According to DFT (r2SCAN), Mg<sub>4</sub>Se<sub>3</sub>Te (space group Cm, no. 8) has a conventional cell volume (16 atoms) of 448.7 Å³.
According to HISS+SOC, BaReN<sub>3</sub> (space group Cmcm, no. 63) has a conventional cell volume (20 atoms) of 320.4 Å³.
At the vdW-DF3-opt2 level, ZnAl<sub>5</sub> (space group P4/mmm, no. 123) shows a conventional cell volume of 96.84 Å³ and a number of formula units Z of 1.
According to DFT (r2SCAN), YIn<sub>2</sub>AlN<sub>4</sub> (space group I4/mmm, no. 139) has a conventional cell volume of 196.0 Å³ and a number of atoms in the cell of 16.
At the rVV10 level, C2CdN2 (space group P42/mnm) shows a conventional cell volume (10 atoms) of 194.2 Å³.
According to r2SCAN+rVV10, hexagonal WSi<sub>2</sub> has a conventional cell volume of 119.5 Å³, a number of atoms in the cell of 9 and a volume per atom of 13.28 Å³.
At the DFT (PBE) level, Y2Mg6S9 (space group P-31m) shows a conventional cell volume (Z = 1) of 342.7 Å³ and a volume per atom of 20.16 Å³.
At the r2SCAN+SOC level, Y<sub>2</sub>PoTe (space group P4/mmm, no. 123) shows a conventional cell volume (Z = 1) of 122.1 Å³.
At the r2SCAN+rVV10 level, ScPd<sub>2</sub>Sb (space group Fm-3m, no. 225) shows a conventional cell volume (16 atoms) of 279.8 Å³.
At the rigid-ion Morse (force field) level, CoSnO<sub>3</sub> (space group R3c, no. 161) (remark: not the ground state) shows a conventional cell volume (hexagonal axes) of 337.1 Å³ and a number of atoms in the cell of 30.
At the DFT (PBEsol) level, padmaite (PdBiSe) shows a conventional cell volume (12 atoms) of 265.2 Å³.
At the DFT (r2SCAN) level, Nb<sub>6</sub>AlSn (space group Pm-3, no. 200) shows a conventional cell volume (Z = 1) of 144.2 Å³.
At the LAK level, Ni<sub>2</sub>InSn (space group P6<sub>3</sub>/mmc, no. 194) shows a conventional cell volume (8 atoms) of 134.8 Å³.
According to DFT (PBEsol), Cu<sub>6</sub>InSn (space group P-6m2, no. 187) has a conventional cell volume (8 atoms) of 110.2 Å³.
According to DFT (r2SCAN), YNbN<sub>2</sub> (space group P6<sub>3</sub>/mmc, no. 194) has a conventional cell volume of 97.36 Å³ and a number of formula units Z of 2.
At the r2SCAN+SOC level, Zn<sub>2</sub>STe (space group P3m1, no. 156) shows a conventional cell volume of 95.84 Å³ and a number of formula units Z of 1.
According to DFT (r2SCAN), Mn<sub>2</sub>Ru<sub>4</sub>GaGe (space group R-3m, no. 166) has a conventional cell volume (hexagonal axes) of 318.2 Å³, a number of formula units Z of 3 and a volume per atom of 13.26 Å³.
At the BEEF-vdW level, NbSn<sub>4</sub>S<sub>6</sub>Se<sub>4</sub> (space group P3m1, no. 156) shows a conventional cell volume (15 atoms) of 391.8 Å³.
According to DFT (r2SCAN), LuSc2Ni3Pb3 (space group Amm2) has a conventional cell volume (18 atoms) of 340.6 Å³.
According to DFT (r2SCAN), Ca<sub>3</sub>SnH (space group Pm-3m, no. 221) has a conventional cell volume (5 atoms) of 120.5 Å³.
According to DFT-LDA, MnPt<sub>6</sub>Ni (space group P4/mmm, no. 123) has a conventional cell volume (8 atoms) of 111.2 Å³ and a volume per atom of 13.90 Å³.
At the r2SCAN+U level, CaCuP<sub>2</sub>O<sub>7</sub> (space group P2<sub>1</sub>/c, no. 14) shows a conventional cell volume of 518.3 Å³ and a number of atoms in the cell of 44.
At the vdW-DF3-opt2 level, Li<sub>6</sub>GeSbS<sub>2</sub> (space group I4/mmm, no. 139) shows a conventional cell volume of 338.0 Å³ and a number of formula units Z of 2.
At the rSCAN level, Pb3S2BrCl (space group Cm) shows a conventional cell volume of 453.1 Å³ and a number of formula units Z of 2.
At the DFT (r2SCAN) level, Y<sub>3</sub>CoPd<sub>2</sub>Pb<sub>3</sub> (space group P-62m, no. 189) shows a conventional cell volume of 195.8 Å³ and a number of atoms in the cell of 9.
At the PET-MAD-S 1.6 (machine-learned potential) level, AlGaP2 (space group P-4m2) shows a conventional cell volume of 81.58 Å³ and a number of atoms in the cell of 4.
At the LAK level, TiAlC<sub>2</sub> (space group P-6m2, no. 187) shows a conventional cell volume of 47.78 Å³ and a number of formula units Z of 1.
At the DFT (PBE) level, zinc-blende GaP (space group F-43m, no. 216) shows a conventional cell volume (8 atoms) of 166.7 Å³.
According to AM05, Au<sub>2</sub>AgAl (space group P4/mmm, no. 123) has a conventional cell volume of 65.00 Å³, a number of atoms in the cell of 4 and a volume per atom of 16.25 Å³.
According to hybrid DFT (HSE06), Ca<sub>2</sub>Pt<sub>2</sub>GaSn<sub>3</sub> (space group Cm, no. 8) has a conventional cell volume of 350.3 Å³, a number of formula units Z of 2 and a volume per atom of 21.90 Å³.
According to CHGNet 0.3.0 (machine-learned potential), Nb5Ir7 (space group Pmm2) (remark: doubtful: it relaxed to a cell whose proportions differ from the given one's by over 8%) has a conventional cell volume of 193.7 Å³ and a number of formula units Z of 1.
According to DFT (r2SCAN), Pd<sub>9</sub>AuZn<sub>2</sub> (space group P4/mmm, no. 123) has a conventional cell volume (Z = 1) of 178.1 Å³ and a volume per atom of 14.84 Å³.